Compound & Symmetry & System & Functional & Remark & Result & expt. \\
\hline
triclinic C$_{9}$H$_{11}$IO$_{3}$ & P-1, #2 & - & r²SCAN+rVV10 shifted to the HSE06 gap & - & direct absorption onset at α = 1 μm⁻¹ 5.17 eV; calculated absorption threshold measured from the band-gap energy 0.12 eV; direct absorption onset at α = 10 μm⁻¹ 6.23 eV; direct contribution to the absorption coefficient at 589 nm 0.00 per μm; photovoltaic efficiency limit of a 0.5 μm film from direct optical transitions 0.0 % & - \\
film of BaF$_{2}$(111) on CsCuO(110) & - & - & r²SCAN+rVV10 & - & work of separation 0.203 J m⁻²; shortest nearest-neighbor distance across the interface 3.03 Å; interfacial dipole shift 0.616 eV & - \\
triclinic K$_{2}$Pd(SeO$_{4}$)$_{2}$ & P-1, #2 & - & r²SCAN shifted to the HSE06 gap & - & direct absorption onset at α = 1 μm⁻¹ 3.98 eV; calculated absorption threshold measured from the band-gap energy 0.13 eV; direct absorption onset at α = 10 μm⁻¹ 5.38 eV; direct contribution to the absorption coefficient at 589 nm 0.00 per μm; photovoltaic efficiency limit of a 0.5 μm film from direct optical transitions 0.1 % & - \\
monoclinic KCaAsS$_{4}$ & P2$_{1}$/m, #11 & - & r²SCAN+rVV10 & - & electron effective mass along the b axis 0.48 mₑ; electron mass 11° off the ab-plane normal 1.6 mₑ; electron effective mass along a direction 11° from [100] 2.0 mₑ & - \\
tetragonal Li$_{2}$YbTaF$_{8}$ & I-4, #82 & - & r2SCAN & - & magnetic moment at the Yb site -0.20 Bohr magnetons; magnetic moment at the Ta site 0.58 Bohr magnetons & - \\
a-Y$_{40}$O$_{60}$ & - & Ge replacing Y, mean over sites & r2SCAN & the same calculation in HSE06 failed its lab check; a learned potential made the glass & donor level (1+/0) above E$_{v}$ 3.03 eV; acceptor level (0/1−) above E$_{v}$ 1.53 eV; transition level (1+/1−) above E$_{v}$ 2.28 eV & - \\
rhombohedral Tb$_{7}$RhI$_{12}$ & R-3, #148 & - & r²SCAN+rVV10 & - & nearest-neighbour Tb–Rh distance 2.68 Å; nearest-neighbour Tb–I distance 3.04 Å & - \\
Au/AlSb(001) Schottky contact & - & - & r²SCAN with HSE06 band edges & this method failed a lab check: a barrier's change between two contacts on one III–V crystal; this method failed a lab check: a barrier's change between two nitrides or other such compounds on Si or Ge & barrier height Φ$_{Bn}$ 1.05 eV; barrier height Φ$_{Bp}$ 0.52 eV & Au on AlSb: Schottky barrier for electrons 1.03 eV (300 K, n-type, chemically etched surface, I-V), Schottky barrier for holes 0.55 eV (300 K) \\
cubic Ba$_{2}$PtZrO$_{6}$ & Fm-3m, #225 & Cr replacing Zr & r²SCAN with HSE06 band edges & further charges may be stable & emission FWHM at 300 K for electron capture in charge state 0 0.47 eV & - \\
monoclinic Ca$_{2}$YMgS$_{4}$ & P2/m, #10 & - & r2SCAN & - & reflectance trough wavelength 620 nm; R$_{min}$ at the reflectivity dip 4 % & - \\
rhombohedral Ca$_{4}$Ga$_{3}$ & R-3m, #166 & - & r2SCAN & - & imaginary part of the dielectric constant due to interband transitions at 3 eV 5.7; imaginary part of the dielectric constant due to interband transitions at 5 eV 4.5 & - \\
MgHgSe2 & I-42d & - & HSE06 & - & calculated E$_{gap}$ 1.69 eV & - \\